Calculations on Ni3Sn2 in which Cu and Bi respectively replace 2 of 12 Ni and 2 of 8 Sn atoms with r²SCAN (remark: it fails the test of stability) yield a volume change vs. the unreacted elements of -15.3 %, a heat of formation of -0.133 eV/atom and an energy relative to the lowest-energy decomposition products of 0.066 eV/atom.
With r²SCAN, we obtain for the Ni2Ga phase a volume change vs. the unreacted elements of -14.63 %, a heat of formation of -87.27 kJ/mol, an energy relative to the lowest-energy decomposition products of 8.85 kJ/mol, a Young modulus of 170.600 GPa, a bulk modulus B of 190.8 GPa and a shear modulus of 63.1 GPa.
With r²SCAN, we obtain for Ni3Ga7 in which Ag and Zn respectively replace 1 of 6 Ni and 3 of 14 Ga atoms (remark: it fails the test of stability) a volume change vs. the unreacted elements of -6.68 %, a heat of formation of -0.200 eV/atom and an energy relative to the lowest-energy decomposition products of 0.073 eV/atom.
With r²SCAN, we obtain for Ni3Sn2 in which Pt and Bi respectively replace 6 of 12 Ni and 3 of 8 Sn atoms (remark: it fails the test of stability) a volume change vs. the unreacted elements of -13.3 %, a heat of formation of -0.261 eV/atom and an energy relative to the lowest-energy decomposition products of 0.11 eV/atom.
Calculations on Au2Bi in which Pd and Zn respectively replace 2 of 16 Au and 3 of 8 Bi atoms with r²SCAN (remark: it fails the test of stability) yield a volume change vs. the unreacted elements of -4.47 %, a heat of formation of -0.0380 eV/atom and an energy relative to the lowest-energy decomposition products of 0.0882 eV/atom.
With r²SCAN, we obtain for AgIn2 in which Au and Ga respectively replace 2 of 8 Ag and 8 of 16 In atoms (remark: it fails the test of stability) a volume change vs. the unreacted elements of -3.10 %, a heat of formation of -0.0208 eV/atom and an energy relative to the lowest-energy decomposition products of 0.079 eV/atom.
Calculations on Cu9In4 with 6/16 substitution of In atoms by Sn with r²SCAN yield a volume change vs. the unreacted elements of -9.55 %, a heat of formation of 0.0074 eV/atom and an energy relative to the lowest-energy decomposition products of 0.0436 eV/atom.
With r²SCAN, we obtain for CuGa2 with 3/14 substitution of Ga atoms by In a volume change vs. the unreacted elements of -7.55 %, a heat of formation of -0.0486 eV/atom and an energy relative to the lowest-energy decomposition products of 0.024 eV/atom.
Calculations on Cu3Al in which Ag and Zn respectively replace 9 of 18 Cu and 3 of 6 Al atoms with r²SCAN (remark: it fails the test of stability) yield a volume change vs. the unreacted elements of -1.61 %, a heat of formation of -0.0393 eV/atom and an energy relative to the lowest-energy decomposition products of 0.081 eV/atom.
Calculations on CuSn with Au on 4 of 10 Cu sites and Pb on 2 of 10 Sn sites with r²SCAN yield a volume change vs. the unreacted elements of -1.71 %, a heat of formation of -0.0860 eV/atom and an energy relative to the lowest-energy decomposition products of 0.017 eV/atom.
With r²SCAN, we obtain for Cu2Al3 in which Fe and Pb respectively replace 4 of 8 Cu and 1 of 12 Al atoms (remark: it fails the test of stability) a volume change vs. the unreacted elements of -0.567 %, a heat of formation of -0.132 eV/atom and an energy relative to the lowest-energy decomposition products of 0.062 eV/atom.
Calculations on Pd5Sb2 with Ga on 4 of 12 Sb sites with r²SCAN yield a volume change vs. the unreacted elements of -12.00 %, a heat of formation of -0.4898 eV/atom and an energy relative to the lowest-energy decomposition products of 0.0223 eV/atom.